compound & symmetry & method & result \\
\hline
ZrPdPtIn & F-43m & r2SCAN meta-GGA & density of states at the Fermi level with spin-orbit coupling 0.58 per eV per atom \\
ZrTi2AuN & P4/mmm & r2SCAN meta-GGA & density of states at the Fermi level with spin-orbit coupling 0.48 per eV per atom \\
Hf$_2$Be$_{17}$ & R-3m, #166 & r2SCAN meta-GGA & density of states at the Fermi level with spin-orbit coupling 0.16 per eV per atom; cohesive energy per atom with spin-orbit coupling (SOC) 4.28 eV atom⁻¹ \\
SnSbP & Cm, #8 & r2SCAN+rVV10 & density of states at the Fermi level with spin-orbit coupling 0.21 per eV per atom \\
Hf$_4$C$_2$BiS & P-6m2, #187 & r2SCAN meta-GGA & density of states at the Fermi level with spin-orbit coupling 0.30 per eV per atom \\
Nd$_{12}$Re$_5$C$_{15}$ & P-62m, #189 & r2SCAN meta-GGA & density of states at the Fermi level with spin-orbit coupling 0.21 per eV per atom \\
RhPd$_{15}$Bi$_4$ & P4/mmm, #123 & r2SCAN meta-GGA & density of states at the Fermi level with spin-orbit coupling 0.55 per eV per atom \\
LuPtSn & P-62m & r2SCAN meta-GGA & density of states at the Fermi level with spin-orbit coupling 0.28 per eV per atom \\
URuAl & P-62m, #189 & r2SCAN meta-GGA & density of states at the Fermi level with spin-orbit coupling 1.02 per eV per atom \\
BaSr$_2$SnO & P4/mmm, #123 & r2SCAN+rVV10 & density of states at the Fermi level with spin-orbit coupling 0.014 per eV per atom \\
Ba4HfNb9O18 & P4/mmm & r2SCAN meta-GGA & density of states at the Fermi level with spin-orbit coupling 0.14 per eV per atom \\
HfTi$_2$As & Cmcm, #63 & r2SCAN meta-GGA & density of states at the Fermi level with spin-orbit coupling 0.59 per eV per atom \\
Ti2PtGa2 & P4/mbm & r2SCAN meta-GGA & density of states at the Fermi level with spin-orbit coupling 0.51 per eV per atom \\
CsCoUSe$_3$ & P2$_1$/m, #11 & r2SCAN+rVV10 & density of states at the Fermi level with spin-orbit coupling 0.33 per eV per atom \\
La2RhPtP2 & P-6m2 & r2SCAN meta-GGA & density of states at the Fermi level with spin-orbit coupling 0.27 per eV per atom; cohesive energy per atom with spin-orbit coupling (SOC) 5.61 eV atom⁻¹ \\
HgSn$_4$Se$_8$ & R-3m, #166 & r2SCAN+rVV10 & density of states at the Fermi level with spin-orbit coupling 0.24 per eV per atom \\
Hf$_6$FeBi$_2$ & P-62m, #189 & r2SCAN meta-GGA & density of states at the Fermi level with spin-orbit coupling 0.60 per eV per atom \\
EuAu$_2$(SO$_4$)$_4$ & C2/m, #12 & r2SCAN meta-GGA & density of states at the Fermi level with spin-orbit coupling 0.53 per eV per atom \\
SrPt$_2$ZnIn & I-4m2, #119 & r2SCAN meta-GGA & density of states at the Fermi level with spin-orbit coupling 0.40 per eV per atom \\
WAl$_5$ & P6$_3$22, #182 & r2SCAN meta-GGA & density of states at the Fermi level with spin-orbit coupling 0.15 per eV per atom; cohesive energy per atom with spin-orbit coupling (SOC) 4.43 eV atom⁻¹ \\
CoIr$_2$ & I4/mmm, #139 & r2SCAN meta-GGA & density of states at the Fermi level with spin-orbit coupling 0.96 per eV per atom; cohesive energy per atom with spin-orbit coupling (SOC) 5.76 eV atom⁻¹ \\
HfAl$_7$ & Fm-3m, #225 & r2SCAN meta-GGA & density of states at the Fermi level with spin-orbit coupling 0.50 per eV per atom; cohesive energy per atom with spin-orbit coupling (SOC) 4.04 eV atom⁻¹ \\
ScHf$_5$N$_4$ & C2/m, #12 & r2SCAN meta-GGA & density of states at the Fermi level with spin-orbit coupling 0.33 per eV per atom; cohesive energy per atom with spin-orbit coupling (SOC) 6.91 eV atom⁻¹ \\
RhIrPt$_2$ & P4/nmm, #129 & r2SCAN meta-GGA & density of states at the Fermi level with spin-orbit coupling 1.18 per eV per atom; cohesive energy per atom with spin-orbit coupling (SOC) 5.50 eV atom⁻¹ \\
U₃Np₂PuN₆ & C2/m, no. 12 & r2SCAN meta-GGA & density of states at the Fermi level with spin-orbit coupling 0.91 per eV per atom \\
Pd$_4$Pt$_4$Bi & I4/mmm, #139 & r2SCAN meta-GGA & density of states at the Fermi level with spin-orbit coupling 0.85 per eV per atom \\
Zr$_3$Au$_4$Al$_2$ & C2/m, #12 & r2SCAN meta-GGA & density of states at the Fermi level with spin-orbit coupling 0.45 per eV per atom \\
LaSc4Te6 & Cmcm & r2SCAN+rVV10 & density of states at the Fermi level with spin-orbit coupling 0.50 per eV per atom \\
Ca$_{12}$Bi$_4$N$_3$S & Im-3m, #229 & r2SCAN+rVV10 & density of states at the Fermi level with spin-orbit coupling 0.15 per eV per atom \\
Sn3PSe2 & I4/mmm & r2SCAN+rVV10 & density of states at the Fermi level with spin-orbit coupling 0.35 per eV per atom \\
Sr2MgAu4Si3 & P-4m2 & r2SCAN meta-GGA & density of states at the Fermi level with spin-orbit coupling 0.42 per eV per atom \\
Sc$_2$Pt$_4$AlSi & Amm2, #38 & r2SCAN meta-GGA & density of states at the Fermi level with spin-orbit coupling 0.27 per eV per atom; cohesive energy per atom with spin-orbit coupling (SOC) 5.80 eV atom⁻¹ \\